First-principles data

Zn<sub>4</sub>IrRhGe<sub>2</sub> (space group P-6m2)
functional: r2SCAN
E<sub>f</sub>: -0.30 eV/atom

Zn<sub>11</sub>NiZr (space group C2/m)
functional: r2SCAN
average net Bader charge per Zr atom: 1.48 e
average net Bader charge per Ni atom: -0.46 e
average net Bader charge per Zn atom: -0.09 e

SnGaF<sub>5</sub> (space group C2/c), negative charge carriers (e⁻)
functional: HSE06 with spin–orbit coupling
thermoelectric power at room temperature and a carrier density of 1e+18 cm⁻³: -512 uV/K
thermoelectric power at room temperature and a carrier density of 1e+19 cm⁻³: -316 uV/K
thermoelectric power at room temperature and a carrier density of 1e+20 cm⁻³: -138 uV/K
thermoelectric power at room temperature and a carrier density of 1e+21 cm⁻³: -52 uV/K

Ga4BP4Sb (space group R3m)
functional: r2SCAN
average volume per atom: 20.1 A^3/atom

RuWB (space group C2/m)
functional: r2SCAN
DOS at the Fermi level (SOC included): 0.49 per eV per atom
cohesive energy with SOC: 6.87 eV/atom

C8H12FNO4S (space group P-1)
functional: r2SCAN+rVV10 shifted to the HSE06 gap
energy at which direct absorption first reaches 1 per micrometre: 4.72 eV
computed optical absorption onset relative to E<sub>g</sub>: 0.13 eV
energy at which direct absorption first reaches 10 per micrometre: 4.89 eV
α at 589 nm (direct transitions only): 0.00 per μm
theoretical maximum power conversion efficiency of a 0.5 μm thick solar cell from direct absorption: 0.0 %

cubic Si(111)/trigonal CaZn<sub>2</sub>P<sub>2</sub>(0001)
functional: r2SCAN+rVV10
minimum atom–atom distance between film and substrate: 2.45 Å

brannerite-type magnesium metavanadate (space group C2/m), vanadium vacancy (Vac<sub>V</sub>)
functional: HSE06
transition level ε(2+/+) measured from the VBM: 1.32 eV
transition level ε(2+/+) measured down from the CBM: 2.84 eV
transition level ε(+/0) measured from the VBM: 1.64 eV
transition level ε(+/0) measured down from the CBM: 2.52 eV
transition level ε(0/-) measured from the VBM: 1.94 eV
transition level ε(0/-) measured down from the CBM: 2.22 eV

SnSi3Ge4 (space group P3m1)
functional: LDA
lowest zone-center optical phonon frequency (negative if imaginary): 48.88 1/cm

MgCs<sub>2</sub>GeO<sub>4</sub> (space group Pc)
functional: HSE06
computed smallest direct gap: 5.43 eV
computed E<sub>g</sub>^SOC: 5.43 eV

TiMn<sub>2</sub>Si (space group P4/mmm)
functional: r2SCAN with spin–orbit coupling
orbital magnetic moment of titanium with spins along c: -0.010 μB
m<sub>L</sub>(Ti) with spins along the a direction: -0.010 μB

InF<sub>3</sub> (indium fluoride) (space group R-3c), -3% (0001) biaxial strain, out-of-plane dimension fixed
functional: PBEsol
average electron effective mass: 0.49 m_0

YMnRh2 (space group Fm-3m)
functional: r2SCAN
magnetization: 0.81 T
electron spin polarisation at ε<sub>F</sub>: 15 %

a-SiO<sub>2</sub>/Ge(001), slab 1 of 3
functional: r2SCAN+rVV10
remark: not checked against measurements
optical dielectric constant of the film along the surface normal: 2.27

Al<sub>4</sub>V<sub>2</sub>Zr (space group I4/mmm)
functional: r2SCAN
mean ε2 over 800–2500 nm (interband only, no Drude term): 29

GaZnHf<sub>4</sub>O<sub>2</sub> (space group P-6m2)
functional: PBEsol
computed band gap: 0.00 eV